When SrCaGa3 [Cmcm] is calculated with r2SCAN, the hull distance is 11 meV atom⁻¹, the cohesive energy of the solid is 3.04 eV atom⁻¹, the density of states at the Fermi level is 0.47 per eV per atom, the γ_bare is 5.55 mJ/(mol K²) and the ρ is 4.30 g/cm3.

When CaPt4Au [F-43m] is calculated with r2SCAN, the hull distance is 41 meV atom⁻¹, the cohesive energy of the solid is 5.23 eV atom⁻¹, the density of states at the Fermi level is 0.94 per eV per atom, the γ_bare is 13.32 mJ/(mol K²), the ρ is 15.84 g/cm3 and the formation energy with SOC is -0.504 eV atom⁻¹.

When Sc₂TiCo₅Si₂ [P4/mbm] is calculated with r2SCAN, the hull distance is 98 meV atom⁻¹, the cohesive energy of the solid is 5.07 eV atom⁻¹, the density of states at the Fermi level is 0.21 per eV per atom, the γ_bare is 4.9 mJ/(mol K²) and the ρ is 6.06 g/cm3.

When Mg₄Pt₂InGe [P6̄m2] is calculated with r2SCAN, the hull distance is 31 meV atom⁻¹, the cohesive energy of the solid is 3.66 eV atom⁻¹, the density of states at the Fermi level is 0.16 per eV per atom, the γ_bare is 3.04 mJ/(mol K²), the ρ is 7.50 g/cm3 and the formation energy with SOC is -0.588 eV atom⁻¹.

When Ba₂RuAuN [P4/mmm] is calculated with r²SCAN+rVV10, the hull distance is 51 meV atom⁻¹, the cohesive energy of the solid is 4.54 eV atom⁻¹, the density of states at the Fermi level is 0.39 per eV per atom, the γ_bare is 4.60 mJ/(mol K²), the ρ is 7.93 g/cm3 and the formation energy with SOC is -0.579 eV atom⁻¹.

When BaCa2Au6 [Immm] is calculated with r2SCAN, the hull distance is 73 meV atom⁻¹, the cohesive energy of the solid is 3.68 eV atom⁻¹, the density of states at the Fermi level is 0.25 per eV per atom, the γ_bare is 5.31 mJ/(mol K²), the ρ is 10.42 g/cm3 and the formation energy with SOC is -0.694 eV atom⁻¹.

We ran r²SCAN+U on MgFeIrO₆ [P3̄1c] and found that its hull distance is 122 meV atom⁻¹, its density of states at the Fermi level is 0.28 per eV per atom, its γ_bare is 5.94 mJ/(mol K²), its ρ is 6.58 g/cm3 and its formation energy with SOC is -1.431 eV atom⁻¹.

We ran r2SCAN on SrLaIr4Ge4 [P4/mmm] and found that its hull distance is 14 meV atom⁻¹, its cohesive energy of the solid is 5.75 eV atom⁻¹, its density of states at the Fermi level is 0.38 per eV per atom, its γ_bare is 9.1 mJ/(mol K²), its ρ is 11.34 g/cm3 and its formation energy with SOC is -0.762 eV atom⁻¹.

When CmO₂ [Fm3̄m] is calculated with r2SCAN, the hull distance is 0.0 meV atom⁻¹, the cohesive energy of the solid is 6.18 eV atom⁻¹, the density of states at the Fermi level is 0.64 per eV per atom, the γ_bare is 1.82 ×10⁻⁴ k_B/K per atom, the ρ is 11.64 g/cm3 and the total magnetization is 6 μB per formula unit.

We ran r2SCAN on NiRh₂Pt [P4mm] and found that its hull distance is 45 meV atom⁻¹, its cohesive energy of the solid is 5.32 eV atom⁻¹, its density of states at the Fermi level is 1.14 per eV per atom, its γ_bare is 10.72 mJ/(mol K²), its ρ is 14.21 g/cm3 and its formation energy with SOC is -0.019 eV atom⁻¹.

We ran r2SCAN on V₂NiRh₃ [Cmmm] and found that its hull distance is 5 meV atom⁻¹, its cohesive energy of the solid is 5.43 eV atom⁻¹, its density of states at the Fermi level is 0.73 per eV per atom, its γ_bare is 10.38 mJ/(mol K²) and its ρ is 10.01 g/cm3.

We ran r2SCAN on body-centered cubic Nb and found that its hull distance is 0.0 meV atom⁻¹, its cohesive energy of the solid is 6.43 eV atom⁻¹, its density of states at the Fermi level is 1.42 per eV per atom, its γ_bare is 3.34 mJ/(mol K²) and its ρ is 8.57 g/cm3. As measured, it has a cohesive energy of 175.2 kcal/mol, or 7.597 eV per atom (298 K), a Sommerfeld coefficient of 7.79 mJ/(mol K²) (bcc) and a density of 8.57 g/cm³ (bc cubic, 293 K).